{"compound": "Ga6PAs4Sb", "space_group": "#156", "method": "HISS", "unit cell volume [Å³]": 275.4, "number of atoms in the cell": 12}
{"compound": "Ru2Mo2W", "space_group": "#42", "method": "DFT-PBEsol", "volume of the conventional unit cell (Z = 4) [Å³]": 298.3}
{"compound": "β-TaNO", "space_group": "P21/c", "method": "DFT (LDA)", "volume of the conventional unit cell [Å³]": 125.1, "number of atoms in the cell": 12}
{"compound": "CuHf3O", "space_group": "#63", "method": "DFT-r2SCAN", "cell volume V (Z = 4) [Å³]": 315.0}
{"compound": "Ba8Bi2AsP", "space_group": "Amm2", "method": "MACE-MPA-0 (machine-learned potential)", "volume of the unit cell (24 atoms) [Å³]": 996.2}
{"compound": "TaW2N3", "space_group": "Pm", "method": "PET-OMat-S (machine-learned potential)", "volume of the unit cell [Å³]": 63.48, "number of formula units Z": 1}
{"compound": "TaAgAu2", "space_group": "R3m", "method": "DFT-r2SCAN", "cell volume V (hexagonal axes) [Å³]": 210.7, "number of formula units Z": 3, "volume per atom [Å³]": 17.56}
{"compound": "CuBiSbCl", "space_group": "P3m1", "method": "PBE+D3(BJ)", "conventional cell volume (Z = 1) [Å³]": 117.6}
{"compound": "V2InAgO6", "space_group": "#63", "method": "PBE+U", "cell volume V [Å³]": 449.6, "number of formula units Z": 4, "volume per atom [Å³]": 11.24}
{"compound": "GaZn2Sr3", "space_group": "#164", "method": "DFT-PBEsol", "unit cell volume (12 atoms) [Å³]": 336.1, "volume per atom [Å³]": 28.01}
{"compound": "NbInSn", "space_group": "Cmcm", "method": "DFT-HSE06", "volume of the unit cell (Z = 4) [Å³]": 246.7, "volume per atom [Å³]": 20.56}
{"compound": "ZrHfSi2O8", "space_group": "#21", "method": "CHGNet 0.3.0 (machine-learned potential)", "unit cell volume [Å³]": 278.5, "number of atoms in the cell": 24}